crystal; symmetry; functional; remark; net moment per formula unit [μB]
rhombohedral Ga4La3ClF; R3m, No. 160; r2SCAN+rVV10; -; 0.00
Hf4CoAg; P4/mmm; GGA-PBEsol; the magnetic order is undecided; 0.00
2H-niobium diselenide; -; r2SCAN+rVV10; the magnetic order is undecided; 0.86
trigonal GaCoRbF6; P312, No. 149; MGGAC; another spin order may be lower; 3.00
triclinic C8H24Cl2CuN4O8; P-1, No. 2; r2SCAN+D3(BJ); -; 1.00
rhombohedral Mn2PBr; R3m, No. 160; rev-vdW-DF2; another spin order may be lower; 1.95
tetragonal InPt2U2; P4/mbm, No. 127; r2SCAN meta-GGA; not the ground state; 4.52
hexagonal Ga3MgSc5; P63/mcm, No. 193; r2SCAN meta-GGA; the magnetic order is undecided; 1.43
cubic RuNiY2; Fm-3m, No. 225; r2SCAN meta-GGA; the magnetic order is undecided; 0.37
La4Ni3PdO10; P-1; GGA-PBEsol; another spin order may be lower; 2.83
trigonal CdMgTeS; P3m1, No. 156; HSE06 hybrid DFT; -; 0.00
monoclinic CuBiCsCl6; C2, No. 5; r2SCAN+rVV10; -; 1.00
tetragonal Pt3CoHf2Si4; P-4m2, No. 115; LAK; another spin order may be lower; 0.62
Mo6Co7; R-3m; r2SCAN meta-GGA; -; 11.69
Li2MoOF5; Cm; r2SCAN+U; -; 1.00
triclinic InTiO6As; P-1, No. 2; r2SCAN meta-GGA; -; 0.00